Calculated properties

Tc4V9P [P63/mmc]; DFT-PBE; conventional cell volume 399.6 Å³; number of atoms in the cell 28; volume per atom 14.27 Å³
ZnAu3Sc2 [P-3m1]; SG4; conventional cell volume (Z = 1) 106.3 Å³
Si2SeS3 [Cm]; PET-MAD-S 1.6+D3(BJ) (machine-learned potential); conventional cell volume (12 atoms) 306.4 Å³
RbZn2VMoO8 [R3]; DFT-r2SCAN; conventional cell volume (hexagonal axes) 578.0 Å³; number of atoms in the cell 39